First-principles data

Formula & Symmetry & Theory & Total magnetic moment per formula unit [μ_B] \\
\hline
PtPdLi$_{2}$ & No. 160 & r²SCAN & 0.00 \\
RuTaC$_{2}$ & No. 123 & GGA-PBE & 0.45 \\
Zn$_{5}$TeSe$_{4}$ & No. 119 & HSE & 0.00 \\
ScAs$_{3}$Se$_{6}$ & No. 15 & r²SCAN+rVV10 & 0.00 \\
Al$_{12}$Ba$_{8}$O$_{25}$ & No. 215 & HSE & 0.00 \\
Al$_{3}$CoHf$_{3}$Si$_{2}$ & No. 189 & r²SCAN & 1.31 \\
ThFe2GaC & Cmcm & r²SCAN & 0.00 \\
SnHgCu$_{2}$Se$_{2}$S$_{2}$ & No. 5 & r²SCAN & 0.00 \\
Na3TaO4 & C2/c & r²SCAN+rVV10 & 0.00 \\
WO$_{2}$ (tungsten(IV) oxide) & No. 194 & r²SCAN & 0.00 \\
NiTaP & No. 62 & r²SCAN & 0.00 \\
RbNpO3 & Pm-3m & r²SCAN & 2.0 \\